Simulation summary

We ran r²SCAN on η-Mo3Fe3N in No. 227 and found that its mass density is 8.99 g cm⁻³, its energy relative to competing phases is 26 meV/atom, its atomisation energy per atom is 5.23 eV/atom and its total density of states (TDOS) at EF is 0.78 per eV per atom.
When Ta5OsSi3 in No. 193 is calculated with r²SCAN, the mass density is 13.59 g cm⁻³, the energy relative to competing phases is 360 meV/atom, the atomisation energy per atom is 7.15 eV/atom and the total density of states (TDOS) at EF is 0.50 per eV per atom.
We ran r²SCAN on TiCuAl in Amm2 (no spin) and found that its mass density is 5.32 g cm⁻³, its atomisation energy per atom is 4.35 eV/atom and its total density of states (TDOS) at EF is 1.305 per eV per atom.
We ran r2SCAN+rVV10 on Ba4SbCl5 in Immm and found that its mass density is 3.76 g cm⁻³, its energy relative to competing phases is 83 meV/atom and its atomisation energy per atom is 4.36 eV/atom.
When LiGaTeO5 in P-1 is calculated with r²SCAN, the mass density is 5.07 g cm⁻³, the energy relative to competing phases is 72 meV/atom and the atomisation energy per atom is 4.22 eV/atom.
When A15 V3Al (non-spin-polarized) is calculated with r²SCAN, the mass density is 5.46 g cm⁻³, the atomisation energy per atom is 4.56 eV/atom and the total density of states (TDOS) at EF is 2.10 per eV per atom.
When PdHg2Zn in No. 25 is calculated with PBEsol, the mass density is 13.66 g cm⁻³, the mean nearest-neighbor separation is 2.768 Å, the lattice constant a is 3.137 Å, the cell parameter along the b axis is 4.486 Å, the cell length c is 4.948 Å and the avg. NN distance at the Hg site (12 neighbors) is 2.930 Å.
When ZnSeO4 in No. 82 is calculated with r²SCAN, the mass density is 3.45 g cm⁻³, the energy relative to competing phases is 27 meV/atom and the atomisation energy per atom is 3.57 eV/atom.
When FeCr4S8 in No. 216 is calculated with r²SCAN, the mass density is 3.62 g cm⁻³, the atomisation energy per atom is 4.13 eV/atom and the total density of states (TDOS) at EF is 0.50 per eV per atom.
We ran r²SCAN on Ra3Au2 in No. 148 and found that its mass density is 8.54 g cm⁻³, its energy relative to competing phases is 12 meV/atom, its atomisation energy per atom is 2.83 eV/atom and its total density of states (TDOS) at EF is 0.67 per eV per atom.
We ran r2SCAN+rVV10 on Lu2Cd3Sn3 in No. 166 and found that its mass density is 9.44 g cm⁻³, its energy relative to competing phases is 56 meV/atom, its atomisation energy per atom is 3.30 eV/atom and its total density of states (TDOS) at EF is 0.41 per eV per atom.
We ran r²SCAN on CaCoSi in No. 129 (non-spin-polarized) and found that its mass density is 3.68 g cm⁻³, its atomisation energy per atom is 4.30 eV/atom and its total density of states (TDOS) at EF is 0.46 per eV per atom.
When MgSc2Se4 in No. 74 is calculated with r²SCAN, the mass density is 4.40 g cm⁻³, the energy relative to competing phases is 36 meV/atom and the atomisation energy per atom is 4.64 eV/atom.
When NaNi2O4 in No. 166 is calculated with r2SCAN+U, the mass density is 4.43 g cm⁻³.
When Mg4Rh2H11 in P4mm is calculated with r²SCAN, the mass density is 3.65 g cm⁻³, the energy relative to competing phases is 43 meV/atom, the atomisation energy per atom is 2.87 eV/atom and the total density of states (TDOS) at EF is 0.13 per eV per atom.
We ran r²SCAN on ScNbO4 in No. 14 (non-spin-polarized) and found that its mass density is 4.70 g cm⁻³ and its atomisation energy per atom is 6.96 eV/atom.